When Sr$_{6}$Al$_{7}$O$_{16}$ (space group No. 220) is calculated with r²SCAN, the Bader partial charge averaged over Sr sites is 1.58 e, the Bader partial charge averaged over Al sites is 2.56 e and the Bader partial charge averaged over O sites is -1.71 e.
We ran r²SCAN on Ca2RhIrSb2 (space group Ibam) and found that its Bader partial charge averaged over Ca sites is 1.35 e, its Bader partial charge averaged over Rh sites is -0.65 e, its Bader partial charge averaged over Ir sites is -0.99 e and its Bader partial charge averaged over Sb sites is -0.53 e.
We ran r²SCAN on ZrTiPt (space group No. 74) and found that its Bader partial charge averaged over Zr sites is 1.31 e, its Bader partial charge averaged over Ti sites is 0.81 e and its Bader partial charge averaged over Pt sites is -2.12 e.
When Ta$_{4}$Cu$_{2}$N (space group No. 227) is calculated with r²SCAN, the Bader partial charge averaged over Ta sites is 0.89 e, the Bader partial charge averaged over Cu sites is -0.84 e and the Bader partial charge averaged over N sites is -1.88 e.
When La3InC (space group Pm-3m) is calculated with r²SCAN, the Bader partial charge averaged over La sites is 1.33 e, the Bader partial charge averaged over In sites is -1.98 e and the Bader partial charge averaged over C sites is -2.00 e.
When CaCu$_{4}$In (space group No. 216) is calculated with r²SCAN, the Bader partial charge averaged over Ca sites is 1.31 e, the Bader partial charge averaged over Cu sites is -0.32 e and the Bader partial charge averaged over In sites is -0.01 e.
When TiV2Ni (space group P4mm) is calculated with r²SCAN, the Bader partial charge averaged over Ti sites is 1.03 e, the Bader partial charge averaged over V sites is 0.10 e and the Bader partial charge averaged over Ni sites is -1.23 e.
We ran r²SCAN on La2Pd4Sn3Sb (space group P-4m2) and found that its Bader partial charge averaged over La sites is 1.61 e, its Bader partial charge averaged over Pd sites is -0.88 e, its Bader partial charge averaged over Sn sites is 0.13 e and its Bader partial charge averaged over Sb sites is -0.10 e.
We ran r²SCAN on HfZrGa (space group No. 69) and found that its Bader partial charge averaged over Hf sites is 0.70 e, its Bader partial charge averaged over Zr sites is 0.85 e and its Bader partial charge averaged over Ga sites is -1.55 e.
When YInTe2 (space group C2/m) is calculated with r2SCAN+rVV10, the Bader partial charge averaged over Y sites is 1.84 e, the Bader partial charge averaged over In sites is 0.54 e and the Bader partial charge averaged over Te sites is -1.19 e.
We ran r2SCAN+rVV10 on Cs$_{2}$Co$_{2}$PdSe$_{4}$ (space group No. 69) and found that its Bader partial charge averaged over Cs sites is 0.78 e, its Bader partial charge averaged over Co sites is 0.51 e, its Bader partial charge averaged over Pd sites is 0.02 e and its Bader partial charge averaged over Se sites is -0.65 e.
We ran r²SCAN on KTcF$_{8}$ (space group No. 129) and found that its Bader partial charge averaged over K sites is 0.94 e, its Bader partial charge averaged over Tc sites is 3.12 e and its Bader partial charge averaged over F sites is -0.51 e.
We ran r2SCAN+rVV10 on Cs2Y2US6 (space group C2/m, #12) and found that its Bader partial charge averaged over Cs sites is 0.82 e, its Bader partial charge averaged over Y sites is 2.03 e, its Bader partial charge averaged over U sites is 2.14 e and its Bader partial charge averaged over S sites is -1.31 e.
When La2Y2CSb2 (space group I4/mmm) is calculated with r2SCAN+rVV10, the Bader partial charge averaged over La sites is 1.40 e, the Bader partial charge averaged over Y sites is 1.63 e, the Bader partial charge averaged over C sites is -2.18 e and the Bader partial charge averaged over Sb sites is -1.94 e.
We ran r²SCAN on MgNi$_{2}$Al$_{2}$ (space group No. 127) and found that its Bader partial charge averaged over Mg sites is 1.54 e, its Bader partial charge averaged over Ni sites is -2.26 e and its Bader partial charge averaged over Al sites is 1.49 e.
We ran r²SCAN on SrMg$_{5}$Ga$_{2}$ (space group No. 71) and found that its Bader partial charge averaged over Sr sites is 1.35 e, its Bader partial charge averaged over Mg sites is 1.09 e and its Bader partial charge averaged over Ga sites is -3.41 e.
When Ba$_{2}$Pd$_{3}$Ge$_{5}$ (space group No. 72) is calculated with r²SCAN, the Bader partial charge averaged over Ba sites is 1.25 e, the Bader partial charge averaged over Pd sites is -0.62 e and the Bader partial charge averaged over Ge sites is -0.13 e.
When Y8SiAs3Te4 (space group R-3m) is calculated with r2SCAN+rVV10, the Bader partial charge averaged over Y sites is 1.73 e, the Bader partial charge averaged over Si sites is -2.21 e, the Bader partial charge averaged over As sites is -1.97 e and the Bader partial charge averaged over Te sites is -1.43 e.
We ran r²SCAN on BeSO4 (space group I-4) and found that its Bader partial charge averaged over Be sites is 1.78 e, its Bader partial charge averaged over S sites is 4.17 e and its Bader partial charge averaged over O sites is -1.49 e.
When K$_{2}$CaHgF$_{6}$ (space group No. 14) is calculated with r²SCAN, the Bader partial charge averaged over K sites is 0.90 e, the Bader partial charge averaged over Ca sites is 1.66 e, the Bader partial charge averaged over Hg sites is 1.32 e and the Bader partial charge averaged over F sites is -0.80 e.
We ran r2SCAN+U on ZnNiAu2O6 (space group C2/c) and found that its Bader partial charge averaged over Zn sites is 1.44 e, its Bader partial charge averaged over Ni sites is 1.44 e, its Bader partial charge averaged over Au sites is 1.29 e and its Bader partial charge averaged over O sites is -0.91 e.
When Ti$_{2}$MoFe$_{5}$B$_{2}$ (space group No. 127) is calculated with r²SCAN, the Bader partial charge averaged over Ti sites is 1.49 e, the Bader partial charge averaged over Mo sites is 0.31 e, the Bader partial charge averaged over Fe sites is -0.38 e and the Bader partial charge averaged over B sites is -0.70 e.
When Sr$_{2}$YFe$_{2}$GaO$_{7}$ (space group No. 9) is calculated with r2SCAN+U, the Bader partial charge averaged over Sr sites is 1.60 e, the Bader partial charge averaged over Y sites is 2.20 e, the Bader partial charge averaged over Fe sites is 1.35 e, the Bader partial charge averaged over Ga sites is 1.86 e and the Bader partial charge averaged over O sites is -1.42 e.
We ran r²SCAN on ZrTi$_{2}$PdN (space group No. 123) and found that its Bader partial charge averaged over Zr sites is 1.62 e, its Bader partial charge averaged over Ti sites is 1.35 e, its Bader partial charge averaged over Pd sites is -2.24 e and its Bader partial charge averaged over N sites is -2.07 e.
We ran r²SCAN on Sr$_{2}$CuZn$_{7}$ (space group No. 115) and found that its Bader partial charge averaged over Sr sites is 1.38 e, its Bader partial charge averaged over Cu sites is -0.41 e and its Bader partial charge averaged over Zn sites is -0.34 e.
When RbYbInSe$_{3}$ (space group No. 63) is calculated with r2SCAN+rVV10, the Bader partial charge averaged over Rb sites is 0.82 e, the Bader partial charge averaged over Yb sites is 1.55 e, the Bader partial charge averaged over In sites is 0.96 e and the Bader partial charge averaged over Se sites is -1.11 e.
We ran r2SCAN+U on RbCaUI$_{6}$ (space group No. 163) and found that its Bader partial charge averaged over Rb sites is 0.86 e, its Bader partial charge averaged over Ca sites is 1.54 e, its Bader partial charge averaged over U sites is 1.90 e and its Bader partial charge averaged over I sites is -0.72 e.
We ran r²SCAN on Nb2RuAu (space group I4/mmm) and found that its Bader partial charge averaged over Nb sites is 1.01 e, its Bader partial charge averaged over Ru sites is -0.77 e and its Bader partial charge averaged over Au sites is -1.26 e.
When zinc monoarsenide (space group No. 2) is calculated with r²SCAN, the Bader partial charge averaged over Zn sites is 0.55 e and the Bader partial charge averaged over As sites is -0.55 e.
We ran r²SCAN on MgRh4Sn2 (space group R-3m) and found that its Bader partial charge averaged over Mg sites is 1.61 e, its Bader partial charge averaged over Rh sites is -0.74 e and its Bader partial charge averaged over Sn sites is 0.67 e.
We ran r²SCAN on La$_{3}$AuZn$_{3}$ (space group No. 44) and found that its Bader partial charge averaged over La sites is 1.21 e, its Bader partial charge averaged over Au sites is -1.33 e and its Bader partial charge averaged over Zn sites is -0.76 e.
We ran r²SCAN on M'-dysprosium orthotantalate and found that its Bader partial charge averaged over Dy sites is 2.26 e, its Bader partial charge averaged over Ta sites is 2.97 e and its Bader partial charge averaged over O sites is -1.31 e.